DFT results

BaSrMnCu2As2O2 [I4mm] was studied in r²SCAN, where its principal EFG component V$_{zz}$ at the Ba site equals -5.16 ×10²¹ V/m², its η$_{Q}$(Ba) equals 0.00, its unsigned quadrupole coupling constant (QCC) of Ba equals 29.4 MHz, its Ba NQR frequency ν$_{NQR}$ (highest line) equals 14.7 MHz, its principal EFG component V$_{zz}$ at the Sr site equals 0.25 ×10²¹ V/m² and its η$_{Q}$(Sr) equals 0.00.